First-principles data

* Sr$_2$ZrTiO$_6$ (strontium zirconium titanium oxide) (P4mm): SevenNet-l3i5 (machine-learned potential) unit cell volume 137.0 Å³, number of formula units Z 1
* anti-K2NiF4-type Ba$_4$OSb$_2$: r2SCAN unit cell volume 511.0 Å³, number of formula units Z 2
* aluminum bismuth iron oxide AlBi₂FeO₆ (C2/m): vdW-DF-cx volume of the conventional unit cell 221.2 Å³, number of formula units Z 2
* Heusler MnPd$_2$Sb: PBE cell volume (Z = 4) 271.1 Å³
* CsSb$_3$Si$_{27}$ (P$\bar{3}$1m): r2SCAN unit cell volume (62 atoms) 1420 Å³
* Ag2CdGeSe2Te2 (C2): HISS volume of the unit cell 464.2 Å³, number of atoms in the cell 16
* B2 nitinol: SevenNet-0 (machine-learned potential) unit cell volume 27.09 Å³, number of formula units Z 1
* LaLuAl$_2$O$_6$ (lanthanum lutetium aluminum oxide) (P4/mmm): SevenNet-0 (machine-learned potential) unit cell volume 104.9 Å³, number of formula units Z 1
* C40 tantalum disilicide (P6$_4$22): r2SCAN unit cell volume (9 atoms) 129.6 Å³, volume per atom 14.40 Å³
* TaPtNi2Al4 (R3m): r2SCAN volume of the unit cell (hexagonal axes) 343.9 Å³, number of atoms in the cell 24
* Ta-W-Mo compound Ta$_2$WMo$_5$ (Fmmm): r2SCAN unit cell volume 517.4 Å³, number of formula units Z 4, volume per atom 16.17 Å³
* BaCa$_2$FGaO$_4$ (I4/mcm): HSE06 unit-cell volume (Z = 4) 494.2 Å³
* ZrTiN (zirconium titanium nitride) (C2/m): PBEsol unit-cell volume 168.4 Å³, number of atoms in the cell 12
* NbRuNiAl (I-4m2): PET-OMat-S (machine-learned potential) unit cell volume (Z = 2) 114.4 Å³
* Ti-Bi compound Ti$_2$Bi (I4/mmm): HSE06 unit cell volume (Z = 4) 240.1 Å³
* Fe-Zn compound Fe$_2$Zn (I4/mmm): r2SCAN+rVV10 volume of the conventional unit cell 73.20 Å³, number of formula units Z 2, volume per atom 12.20 Å³
* TiMoAlC (P-3m1): PET-OMat-S (machine-learned potential) volume of the unit cell 109.3 Å³, number of formula units Z 2
* GeO$_8$Si$_2$Sn (P2/m): PBE+D3 volume of the conventional unit cell 113.8 Å³, number of atoms in the cell 12
* W$_3$AlC$_2$ (tungsten aluminum carbide) (P6$_3$/mmc): PBEsol unit cell volume (12 atoms) 147.5 Å³, volume per atom 12.29 Å³
* Cd$_3$PbS$_3$Se (Cm): r2SCAN unit cell volume 432.3 Å³, number of atoms in the cell 16, volume per atom 27.02 Å³
* Ba$_2$SrWO$_6$ (barium strontium tungsten oxide) (R$\bar{3}$): r2SCAN+rVV10 volume of the conventional unit cell (hexagonal axes, Z = 3) 469.8 Å³
* Ru-Cu-Al compound RuCuAl$_4$ (P4/nmm): PBE conventional cell volume 199.0 Å³, number of atoms in the cell 12
* Ag3SF (P1): r2SCAN+rVV10 unit cell volume 165.0 Å³, number of formula units Z 2, volume per atom 16.50 Å³
* LiCrN$_2$ (lithium chromium nitride) (I$\bar{4}$2d): r2SCAN unit cell volume (Z = 4) 174.2 Å³
* BiCs$_6$S$_6$Sb (R3m): LDA unit cell volume (hexagonal axes, 42 atoms) 1416 Å³
* Ni-Re-Sn compound Ni₂ReSn (Fm-3m): PBEsol cell volume V 217.9 Å³, number of formula units Z 4
* Pt-Au compound PtAu$_4$ (Im$\bar{3}$m): RPBE unit cell volume 232.7 Å³, number of formula units Z 2, volume per atom 23.27 Å³
* cubic perovskite yttrium orthoaluminate (Pm$\bar{3}$m): r2SCAN cell volume (5 atoms) 49.91 Å³, volume per atom 9.981 Å³
* F$_2$OSn$_2$ (C2/m): HSE06+D3 volume of the conventional unit cell 361.8 Å³, number of atoms in the cell 20
* ScAg$_2$InS$_4$ (scandium silver indium sulfide) (P2/m): HSE06 unit cell volume 190.3 Å³, number of atoms in the cell 8, volume per atom 23.79 Å³
* antifluorite Rb2Se (Fm-3m): r2SCAN cell volume V 522.1 Å³, number of formula units Z 4
* Ta-Nb-Pt compound Ta$_3$Nb$_8$Pt$_2$ (P$\bar{1}$): r2SCAN unit cell volume 226.6 Å³, number of formula units Z 1